Calculated properties

C10H14O3 in P21 | r2SCAN+rVV10 | E_form: -0.33 eV per atom
InAl5NAs5 in Pmm2 | HSE06 hybrid DFT | E_form: -0.50 eV per atom
FeSeO in P21/c | r2SCAN meta-GGA | E_form: -0.53 eV per atom
Ti2ON in P4/mmm | LAK (remark: doubtful: it includes the strain energy of another functional's geometry) | E_form: -2.13 eV per atom
BaAg(CO3)2 in C2/c | r2SCAN meta-GGA | E_form: -1.65 eV per atom
NbCoZn2 in F-43m | r2SCAN meta-GGA | E_form: -0.06 eV per atom
ordered Li2CaSn0.2Si0.8S4 in I222 | r2SCAN+rVV10 | E_form: -1.50 eV per atom
La6BiSe4 in Cmcm | r2SCAN+rVV10 | E_form: -1.86 eV per atom
V2RhPd in P4/mmm | r2SCAN meta-GGA | E_form: -0.32 eV per atom
VSiP in P4/nmm | r2SCAN meta-GGA | E_form: -0.53 eV per atom
Li24CoNb7O32 in Cm | HSEsol | E_form: -2.42 eV per atom
HfPt2S6 in C2/m | r2SCAN meta-GGA (remark: doubtful: it includes the strain energy of another functional's geometry) | E_form: -0.88 eV per atom
ordered Ba0.5Sr1.5MgSb2 in Cm | r2SCAN meta-GGA | E_form: -1.12 eV per atom
FeCo4Ga3 in P4/mmm | DFT (PBEsol) | E_form: -0.27 eV per atom
K2VO(P2O7) in P4bm | r2SCAN+U | E_form: -2.57 eV per atom
Cu16FeMo7O32 in P1 | r2SCAN meta-GGA | E_form: -1.31 eV per atom
Y3As2Te in I4/mmm | r2SCAN meta-GGA | E_form: -1.74 eV per atom
Hf5FeS6 in P-31m | HSE06 hybrid DFT (remark: not the ground state) | E_form: -1.33 eV per atom
Ca4Ir4Ga2SiGe in I4mm | MS-B86bl (remark: doubtful: it includes the strain energy of another functional's geometry) | E_form: -0.63 eV per atom
WIrRh2 in Cmcm | RPA@r2SCAN | E_form: -0.33 eV per atom
Ni12Al4C in P4/mmm | r2SCAN meta-GGA | E_form: -0.35 eV per atom
Ta2PtS5 in Cmcm | r2SCAN+rVV10 | E_form: -0.94 eV per atom
Ag4TiTe4 in I-42m | r2SCAN+rVV10 | E_form: -0.28 eV per atom
VSi2O6 in C2/c | HSE06 hybrid DFT | E_form: -2.75 eV per atom